Simulation summary

Task: estimate the r2SCAN+rVV10 with HSE06 band edges result for a film of F-43m GaSb (100) on C2/m Ga2O3 (100).
Answer: valence offset (film less substrate) 4.11 eV and conduction offset (film less substrate) 0.552 eV

Task: estimate the DFT-r2SCAN result for Zr2CoP (P21/m).
Answer: density 6.77 g/cm³, energy above competing phases 13 meV/atom, cohesive energy 5.82 eV/atom and states at Fermi level 0.66 per eV per atom

Q: What does DFT-r2SCAN give for Ga5O8H (P6_3mc, no. 186)?
A: The highest phonon frequency is 3564 cm-1, the mean phonon frequency is 478 cm-1, the Debye temperature of the mean phonon frequency is 918 K, the widest phonon gap is 2735 cm-1, the zero point energy is 89.0 meV/atom and the isochoric specific heat at 298 K is 0.515 J/(g K).

Task: estimate the LDA+U result for the SnAgDy (10-10) surface (P6_3mc, no. 186) (4.1 Å film).
Answer: net magnetic moment 1.76 μB per atom

Task: estimate the r2SCAN+rVV10 result for RbTlHg2Br6 (C2/c).
Answer: mean Bader charge (Rb) 0.85 e, mean Bader charge (Tl) 0.72 e, mean Bader charge (Hg) 0.71 e and mean Bader charge (Br) -0.50 e

Q: What does DFT-r2SCAN give for Ga4Cu3NiCa2 (P-4m2, no. 115)?
A: The mean Bader charge (Ca) is 1.41 e, the mean Bader charge (Ni) is -0.49 e, the mean Bader charge (Cu) is -0.55 e and the mean Bader charge (Ga) is -0.17 e.

Q: What does DFT-r2SCAN give for the Mo2W3Ta2 (10-11) surface (R-3m, no. 166) (11.4 Å film)?
A: The computed band gap is 0.00 eV.

Q: What does DD-RSH-CAM give for interstitial S in 1T-HfS2 (P-3m1)?
A: The transition level above valence band (+2/0) is 0.52 eV, the transition level below conduction band (+2/0) is 1.56 eV, the transition level above valence band (0/-2) is 2.01 eV and the transition level below conduction band (0/-2) is 0.07 eV.